According to GGA-PBE, Heusler MgNi₂In in Fm3̄m has a unit cell volume (16 atoms) of 236.6 Å³ and a volume per atom of 14.79 Å³. At the r²SCAN+D3(BJ)-ATM level, Hf2O in P42/mnm shows a unit cell volume of 91.87 Å³, a number of atoms in the cell of 6 and a volume per atom of 15.31 Å³.